Calculated properties

Within rVV10, Sb2AsS2 (C2/m) (at a pressure of 1 GPa) (remark: doubtful: the gap is so narrow that the bands may be crossed or inverted) is found to have a theoretical band gap of 0.08 eV.